DFT results

compound  symmetry  functional  result
CoNiTe2O2  P4mm  DFT-PBEsol  unit-cell volume (6 atoms) 103.9 Å³; volume per atom 17.31 Å³
Au3Hf2Mg  #123  DFT-r2SCAN  unit cell volume 112.0 Å³; number of atoms in the cell 6; volume per atom 18.66 Å³
Al3PtTi2  #166  MACE-MPA-0 (machine-learned potential)  volume of the unit cell (hexagonal axes) 279.9 Å³; number of formula units Z 3
delta′-NbN  -  DFT-PBEsol  conventional cell volume (Z = 2) 41.75 Å³
GdSnTe  P4/nmm  r2SCAN+rVV10  cell volume (Z = 2) 170.0 Å³
Mn10Li9O20  #1  r2SCAN+U  cell volume V (39 atoms) 366.2 Å³; volume per atom 9.390 Å³
monoclinic BiBa2SbO6  -  DFT-HSE06  unit-cell volume (Z = 2) 312.3 Å³
MoTeO6  R-3  DFT-r2SCAN  unit cell volume (hexagonal axes, Z = 3) 289.7 Å³
PbBaNCl  #25  vdW-DF3-opt1  unit cell volume 106.1 Å³; number of atoms in the cell 4
Ti4ZrSiN2  P-6m2  r2SCAN+SOC  cell volume 109.1 Å³; number of atoms in the cell 8; volume per atom 13.63 Å³
LiBa2AgBi2  P-6m2  PET-OMAD-S+D3(BJ) (machine-learned potential)  conventional cell volume (6 atoms) 180.2 Å³
SnRb2Cl6  #225  r2SCAN+rVV10  cell volume V (36 atoms) 1005 Å³
PdGeS3  #12  r2SCAN+rVV10  volume of the conventional unit cell (Z = 4) 428.0 Å³
HgCd2S3  #156  DFT-PBEsol  conventional cell volume (12 atoms) 299.0 Å³
Ni4Ag5  I4/mmm  MACE-MPA-0 (machine-learned potential)  unit cell volume 268.0 Å³; number of atoms in the cell 18
InSiO6As  #5  DFT-r2SCAN  unit cell volume 471.6 Å³; number of formula units Z 4; volume per atom 13.10 Å³
Tl12NiLa4  #229  DFT-r2SCAN  unit-cell volume (Z = 2) 928.9 Å³
Zn2Hg3S5  #160  DFT-PBEsol  cell volume V (hexagonal axes) 686.4 Å³; number of atoms in the cell 30
wurtzite AlP  #186  AM05  conventional cell volume 83.06 Å³; number of formula units Z 2; volume per atom 20.77 Å³
SnRbP  #160  DFT-PBEsol  cell volume V (hexagonal axes, 9 atoms) 273.9 Å³
Fe2NiIrPt  Cm  DFT-r2SCAN  cell volume V (Z = 2) 130.8 Å³; volume per atom 13.08 Å³
Mn2B  I4/mcm  DFT (LDA)  conventional cell volume 99.27 Å³; number of atoms in the cell 12; volume per atom 8.272 Å³
SnGe4SeTe4  R3m  DFT-PBEsol  unit-cell volume (hexagonal axes) 788.8 Å³; number of formula units Z 3
SnC  P42/mnm  MS-PBEl  conventional cell volume (8 atoms) 137.1 Å³
Cd4Mg2Se5Te  Cm  DFT-PBEsol  unit cell volume (24 atoms) 684.5 Å³
Mo3NbTa2C3  #156  DFT (LDA)  unit cell volume (9 atoms) 114.0 Å³; volume per atom 12.67 Å³
Cr2N  #162  optB86b-vdW  volume of the unit cell (Z = 3) 85.59 Å³; volume per atom 9.510 Å³
AlIn3Ga4As8  R3m  DFT-PBEsol  cell volume (hexagonal axes) 1189 Å³; number of formula units Z 3
AlAu2Y  #225  PET-OMAD-S (machine-learned potential)  cell volume V 305.4 Å³; number of formula units Z 4
ZnMg5  #189  DFT-PBEsol  conventional cell volume 123.4 Å³; number of formula units Z 1
In4Ag2Sc  #123  DFT-r2SCAN  conventional cell volume 154.5 Å³; number of formula units Z 1
alpha-TeO2  P41212  DFT-PBEsol  unit cell volume (Z = 4) 173.1 Å³